Calculated properties

We ran LAK on Nb3Se5Cl7 (P21/m) and found that its volume of the unit cell is 800.4 Å³ and its number of atoms in the cell is 30. We ran DFT-r2SCAN on Ta4Rh3 (No. 191) and found that its volume of the unit cell (Z = 1) is 113.1 Å³ and its volume per atom is 16.15 Å³. We ran PET-OMAD-S (machine-learned potential) on YSc2Hf3C3N3 (No. 8) and found that its volume of the unit cell (Z = 2) is 295.6 Å³. We ran GFN1-xTB (tight binding) on GeSi4C5 (No. 8) and found that its volume of the unit cell is 229.2 Å³, its number of formula units Z is 2 and its volume per atom is 11.46 Å³. We ran DFT-r2SCAN on LaPd3Se4 (No. 223) and found that its volume of the unit cell is 354.7 Å³, its number of formula units Z is 2 and its volume per atom is 22.17 Å³. We ran PET-OMAD-S (machine-learned potential) on Au4Ge (P4/nbm) and found that its volume of the unit cell is 180.3 Å³ and its number of formula units Z is 2. We ran DFT-r2SCAN on BaScPt2 (No. 11) and found that its volume of the unit cell is 189.4 Å³ and its number of atoms in the cell is 8. We ran DFT-r2SCAN on NaAuS (No. 70) and found that its volume of the unit cell (48 atoms) is 1092 Å³. We ran DFT-r2SCAN on NbW2Mo4 (No. 107) and found that its volume of the unit cell (14 atoms) is 224.3 Å³. When BaCaNb2O6 (No. 123) is calculated with DFT-PBEsol, the volume of the unit cell is 130.9 Å³ and the number of formula units Z is 1. We ran PET-OMat-S+D3(BJ) (machine-learned potential) on Na2HgI4 (No. 111) (remark: doubtful: it relaxed to a cell whose proportions differ from the given one's by over 8%) and found that its volume of the unit cell is 274.7 Å³ and its number of formula units Z is 1. When InI (Cmcm) is calculated with DFT (LDA), the volume of the unit cell is 263.3 Å³, the number of formula units Z is 4 and the volume per atom is 32.91 Å³.